Computed values

Formula & Symmetry & Theory & N_V (300 K) [cm^-3] & Splitting between the top valence band and the next same-spin band [eV] & Separation of the valence-band edges of the two spin channels [eV] \\
\hline
calcium iron niobium oxide Ca2FeNb2O8 & #15 & r²SCAN+U & 6.9e+20 & 0.00 & 1.03 \\
magnesium manganese fluoride MgMnF6 & #148 & r²SCAN+U & 4.4e+20 & 0.09 & 0.46 \\
rubidium barium manganese sulfide RbBaMnS4 & #11 & r²SCAN+rVV10 & 5.2e+19 & 0.00 & 0.27 \\
manganese iron chromium oxide Mn3FeCr8O16 & #8 & r²SCAN+U & 9.5e+20 & 0.68 & 0.73 \\
CsTlV2Br8 & R-3 & r²SCAN+U+rVV10 & 3e+20 & 0.07 & 0.90 \\
KFe3Se2O14H6 & #166 & r²SCAN+U & 5.6e+19 & 0.78 & 0.50 \\
cesium sodium neptunium chloride CsNaNp2Cl8 & #12 & r²SCAN+rVV10 & 2.5e+20 & 0.05 & 2.34 \\
calcium chromium fluoride CaCrF5 & #14 & r²SCAN+U & 6.9e+20 & 0.00 & 2.06 \\
Na2PuO3 & C2/c & DFT (r2SCAN) & 3.3e+20 & 0.00 & 2.22 \\
Ti5O8 & P1 & r²SCAN+U & 2.5e+20 & 0.03 & 0.22 \\
NiSrIO6 & #5 & DFT (r2SCAN) & 2.8e+20 & 0.92 & 0.64 \\
cesium tungsten fluoride Cs3WF8 & #121 & r²SCAN+U & 1.5e+21 & 2.32 & 2.39 \\